Simulation summary

With HSE06 + SOC, we obtain for holes in sulvanite-type Cu3TaS4 (P-43m) a Seebeck coefficient at 300 K and a carrier concentration of 1e+18 cm⁻³ of 576 μV K⁻¹, a Seebeck coefficient at 300 K and a carrier concentration of 1e+19 cm⁻³ of 381 μV K⁻¹, a Seebeck coefficient at 300 K and a carrier concentration of 1e+20 cm⁻³ of 206 μV K⁻¹ and a Seebeck coefficient at 300 K and a carrier concentration of 1e+21 cm⁻³ of 74 μV K⁻¹.
With DFT-HSE06, we obtain for interstitial N in amorphous Ta2O5 (mean over sites) (remark: this method missed its lab check; a learned potential made the glass) a vertical (Franck–Condon) -3 → -2 transition level above the VBM of 1.01 eV and a vertical CTL (-3 → -2) depth from the CBM of 3.87 eV.
Calculations on SrAg2GeSi (I4mm) with DFT-PBEsol yield a calculated band-gap energy of 0.00 eV.
With DFT-r2SCAN, we obtain for cubic diamond (carbon) (at 300 K) a median mean free path Λ of thermal energy carriers of 630 nm, a κ-weighted median phonon speed of 11 km/s and a median relaxation time of heat-carrying phonons of 50 ps.
Calculations on Nd3Rh4Ge13 (Pm-3n) with DFT-r2SCAN yield an electronic DOS at the Fermi energy of 0.28 per eV per atom.
Calculations on LaRh3Zn2 (#191) with DFT-r2SCAN yield a Vzz(La) of 5.78 ×10²¹ V/m², a (Vxx − Vyy)/Vzz at the La site of 0.00, a La quadrupolar coupling constant CQ (absolute value) of 28.8 MHz, a frequency of the uppermost La NQR line of 6.17 MHz, a Vzz(Rh) of -9.12 ×10²¹ V/m² and a (Vxx − Vyy)/Vzz at the Rh site of 0.81.
Calculations on VHf3S4Te4 (#156) (+1.2% shear strain between [11-20] and [0001]) with r2SCAN+rVV10 yield a net magnetization of 0.10 μ_B/atom.
Calculations on K3Nd2AcTe6 (C2/m) with DFT-HSE06 (remark: 4f levels left out) yield a calculated band-gap energy of 2.09 eV.
Calculations on In2Si2O7 (indium pyrosilicate) (#227) (at 10 GPa) with RS-DDH yield a calculated minimum direct band gap of 5.317 eV.
With r2SCAN+U, we obtain for BaLa3Mn4O10 (#9) a number of 5p electrons per barium atom in filled states of 5.9, a centre of gravity of the occupied Ba 5p states with respect to the top of the valence band of -12.44 eV, a number of 5d electrons per lanthanum atom in filled states of 1.2, a centre of gravity of the occupied La 5d states with respect to the top of the valence band of -4.37 eV, a number of 4f electrons per lanthanum atom in filled states of 0.2 and a centre of gravity of the occupied La 4f states with respect to the top of the valence band of -3.44 eV.
Calculations on Ba2CaCu2ZnO6 (P4/mmm) with r2SCAN+U yield a Vzz(Zn) of -21.3 ×10²¹ V/m², a (Vxx − Vyy)/Vzz at the Zn site of 0.00, a Zn quadrupolar coupling constant CQ (absolute value) of 62.8 MHz and a frequency of the uppermost Zn NQR line of 18.8 MHz.
Calculations on TiMo3As4 (#6) with DFT-r2SCAN yield an elastic shear modulus of 86.4 GPa, a modulus of elasticity of 219 GPa, a lateral contraction ratio ν of 0.27, a theoretical density of 8.00 g/cm3, a B of 156 GPa and an elastic anisotropy (universal index) of 0.74.
Calculations on YRh2Si2 (#139) with DFT-r2SCAN yield an intraband plasma frequency Ωp of 4.3 eV, a ⟨v_F²⟩^(1/2) of 0.50 ×10⁶ m/s, a sum of the spin-up and spin-down DOS at the Fermi energy of 0.46 per eV per atom, an electron–phonon coupling constant λ of 0.34, a transport EPC parameter of 0.34 and a phonon energy at which the cumulative transport electron-phonon coupling reaches half its total of 20 meV.
With r2SCAN+rVV10 with HSE06 band edges, we obtain for In on Sn's site in SnGeTe2 (R3m) (in the growth that favours it most) a formation energy (charge 0, Fermi level at VBM) of 0.41 eV and a formation energy (charge -1, Fermi level at VBM) of 0.41 eV.
Experimentally, AlP (F-43m) has a smallest direct gap of 3.62 eV (zincblende, 300 K, excitonic gap, photoluminescence). Calculations on zinc-blende aluminum monophosphide with DFT-r2SCAN yield a calculated minimum direct band gap of 3.89 eV.
With DFT-PBEsol, we obtain for φ-AgIn2 a mean density of states in a window of roughly ±0.2 eV centred on EF of 0.392 states/eV per atom, a ħω_p (directional average) of 8.141 eV, an intraband plasma energy for polarisation parallel to the basal plane of 8.335 eV, a bare c-axis plasma frequency ωp,c of 7.739 eV, a product of resistivity and electron mean free path, averaged over directions of 9.364 10⁻¹⁶ Ω m² and a resistivity–mean free path product in the basal plane of 9.004 10⁻¹⁶ Ω m².
Calculations on D-type dierbium trisulfide with MS2 yield a formation energy of -2.21 eV/atom.
With DFT-r2SCAN, we obtain for La3Rh4Ga4 (#12) a CIELAB lightness L* of 80, a CIELAB a* (+ red, − green) of -1, a CIELAB b* (+ yellow, − blue) of 2 and a CIE 1976 a,b chroma of 2.
With DFT-PBEsol, we obtain for cubic perovskite BaMoO3 (Pm-3m) (+1.2% biaxial strain in the (001) plane) a lowest optical-branch frequency at the BZ center (negative for an imaginary mode) of 132.8 cm⁻¹.
With r2SCAN + SOC, we obtain for n-type carriers in Sr3Lu4O9 (#155) a maximum PF/τ at 300 K of 2.8 ×10¹⁰ W/(m K² s), a maximum PF/τ at 600 K of 7.1 ×10¹⁰ W/(m K² s) and a maximum PF/τ at 900 K of 11 ×10¹⁰ W/(m K² s).
With r2SCAN+rVV10, we obtain for the (100) facet of HfTe4 (#124) (Te-terminated, with Te and Hf beneath) a vacuum work function of 5.04 eV.
Calculations on n-type carriers in BaAgGaF6 (#149) with r2SCAN + SOC yield a Seebeck coefficient at 300 K and a carrier concentration of 1e+18 cm⁻³ of -424 μV K⁻¹, a Seebeck coefficient at 300 K and a carrier concentration of 1e+19 cm⁻³ of -231 μV K⁻¹ and a Seebeck coefficient at 300 K and a carrier concentration of 1e+20 cm⁻³ of -79 μV K⁻¹.
With r2SCAN+U, we obtain for Ba2NiTeO6 (R-3m) a convex hull distance ΔE_hull of 0.0 meV/atom, a theoretical density of 6.61 g/cm3 and a formation energy per atom including spin-orbit coupling of -2.196 eV/atom.
Calculations on P_i in alpha-aluminum(III) oxide (#167) with r2SCAN with HSE06 band edges yield a zero-phonon line for hole capture in charge state -1 of 4.55 eV, a Franck–Condon shift for hole capture at charge -1 of 1.50 eV, an average phonon energy for hole capture in charge state -1 of 74 meV, a lower bound on the HR factor for hole capture at charge -1 of 20.2, a classical hole capture barrier (q = -1) of 1.55 eV and a PL band maximum ħω_max for radiative capture of a VBM hole in charge state -1 of 3.05 eV.
Calculations on ScZr4Se8 (#166) with mBEEF yield a mean density of states in a window of roughly ±0.4 eV centred on EF of 0.415 states/eV per atom.
Calculations on C14H18O6 (#2) with DFT-HSE06 yield a calculated band-gap energy of 4.25 eV.
Calculations on Mg6Rh2Cu (#136) with DFT-r2SCAN yield an average volume per atom of 16.8 Å^3/atom.
Calculations on CrGeVO6 (#102) with r2SCAN + SOC yield an orbital contribution to the Cr magnetic moment with spins oriented along the c axis of -0.026 Bohr magnetons, an orbital contribution to the V magnetic moment with spins oriented along the c axis of 0.000 Bohr magnetons, an orbital moment of Cr for a-axis magnetisation of -0.026 Bohr magnetons and an orbital moment of V for a-axis magnetisation of -0.002 Bohr magnetons.
With DFT-r2SCAN, we obtain for BaSrSiO4 (#11) a calculated minimum direct band gap of 5.38 eV.
With DFT-HSE06, we obtain for K3Pb2Cl8 (#2) a magnitude of the largest Pb magnetic moment within atomic spheres of 0.20 Bohr magnetons and a magnitude of the largest Cl magnetic moment within atomic spheres of 0.13 Bohr magnetons.
Calculations on C20H15N3O2 (#2) with r2SCAN+rVV10 yield a convex hull distance ΔE_hull of 210 meV/atom, a cohesion energy of 5.31 eV/atom and a theoretical density of 1.42 g/cm3.
Calculations on AlSe (aluminium monoselenide) (#186) (at 600 K) with r2SCAN+rVV10 yield a median mean free path Λ of thermal energy carriers of 45 nm, a κ-weighted median phonon speed of 2.5 km/s and a median relaxation time of heat-carrying phonons of 17 ps.